Calculated properties

tetragonal RuPdAs in P4/nmm, tetragonal was studied in r²SCAN+SOC, where its volume of the unit cell (Z = 2) equals 94.19 Å³.
orthorhombic Zr3GaC in Cmcm, orthorhombic was studied in SevenNet-0 (machine-learned potential), where its cell volume (20 atoms) equals 359.7 Å³ and its volume per atom equals 17.98 Å³.
ZrSi2 in Cmcm was studied in DFT-PBE, where its cell volume V (Z = 4) equals 201.7 Å³.
Within DFT-PBE, Nb3Pb in Pm-3m is found to have a volume of the unit cell of 78.99 Å³, a number of atoms in the cell of 4 and a volume per atom of 19.75 Å³.
tetragonal Cu2SnAs2 in I-42d, tetragonal was studied in PBEsol+D3, where its unit cell volume (Z = 4) equals 397.1 Å³.
Within DFT-r2SCAN, orthorhombic TaNb4C5 in Immm, orthorhombic is found to have a cell volume of 224.4 Å³ and a number of formula units Z of 2.
Within MACE-MPA-0 (machine-learned potential), cubic CaLaTa2O6 in Fm-3m, cubic is found to have a unit-cell volume (40 atoms) of 529.3 Å³.
rutile MgF2 was studied in DFT-r2SCAN, where its volume of the conventional unit cell equals 65.40 Å³ and its number of formula units Z equals 2.